According to SevenNet-l3i5 (machine-learned potential), LaMnSbO6 (space group P312) has a unit-cell volume (9 atoms) of 122.5 Å³ and a volume per atom of 13.61 Å³.
At the r²SCAN level, Al5CrZr (space group P4/mmm, tetragonal) shows a unit cell volume (Z = 1) of 120.4 Å³ and a volume per atom of 17.20 Å³.
According to PBE, Zr2As2S (space group P63/mmc) has a volume of the unit cell (10 atoms) of 246.5 Å³.
At the PBEsol level, HfTi3O8 (space group Pmmm) shows a volume of the conventional unit cell of 114.1 Å³ and a number of formula units Z of 1.
According to r²SCAN, Al4PtSi (space group P4/mmm, tetragonal) has a conventional cell volume (Z = 1) of 104.3 Å³.
According to r²SCAN, Ir3Rh2S8 (space group C2/m, monoclinic) has a unit cell volume (Z = 2) of 442.3 Å³ and a volume per atom of 17.01 Å³.
At the r²SCAN level, Al4O12Ti2Zr (space group R-3, rhombohedral) shows a cell volume V (hexagonal axes, Z = 3) of 556.9 Å³.
At the GFN1-xTB (tight binding) level, palladium shows a cell volume (4 atoms) of 63.36 Å³.
According to HISS, L21 Co2GaHf (remark: doubtful) has a cell volume V (Z = 4) of 235.4 Å³.
According to vdW-DF-cx, AlCd5Ir6 (space group Immm, orthorhombic) has a unit cell volume of 383.8 Å³ and a number of atoms in the cell of 24.
According to r²SCAN, Ru5Al3 (space group Cmmm) (remark: not the ground state) has a unit-cell volume (16 atoms) of 217.2 Å³.
According to r²SCAN, AsHf4N4Te (space group Cmmm, orthorhombic) has a unit cell volume of 681.2 Å³ and a number of atoms in the cell of 40.
At the r²SCAN level, Au2O3SY2 (space group Pm, monoclinic) shows a unit cell volume of 145.9 Å³ and a number of formula units Z of 1.
According to LDA, AsGa5N2Sb2 (space group Cm, monoclinic) has a volume of the conventional unit cell of 376.7 Å³ and a number of formula units Z of 2.
At the PBEsol level, Ba3Cl2Si (space group Immm, orthorhombic) shows a conventional cell volume of 408.4 Å³, a number of formula units Z of 2 and a volume per atom of 34.04 Å³.
According to r2SCAN+rVV10, Ba2S5W (space group Pnma, orthorhombic) has a unit cell volume of 1665 Å³ and a number of formula units Z of 8.
According to PBEsol, BiCd2Rb2Sb (space group P4mm, tetragonal) has a cell volume V of 204.7 Å³ and a number of atoms in the cell of 6.
At the PET-OMat-S (machine-learned potential) level, Cd2HfTiO6 (space group R3) shows a unit cell volume (hexagonal axes) of 370.0 Å³, a number of formula units Z of 3 and a volume per atom of 12.33 Å³.
According to r2SCAN+rVV10, Cd2SeS (space group P-4m2) has a unit cell volume of 106.6 Å³ and a number of atoms in the cell of 4.
According to PBEsol, Ag2GePtSr (space group I4mm, tetragonal) has a unit cell volume of 205.8 Å³ and a number of formula units Z of 2.
According to BEEF-vdW, LaYP2 (space group P4/mmm) has a unit cell volume of 101.8 Å³, a number of atoms in the cell of 4 and a volume per atom of 25.45 Å³.
According to PBE, CCdSSi (space group P3m1, trigonal) has a cell volume V (Z = 1) of 63.82 Å³.
At the PBE level, Ge3Si (space group P-4m2, tetragonal) shows a unit cell volume of 91.99 Å³ and a number of formula units Z of 1.
According to r²SCAN, Gd2H4Te (space group R-3m, rhombohedral) has a cell volume V (hexagonal axes) of 300.1 Å³ and a number of formula units Z of 3.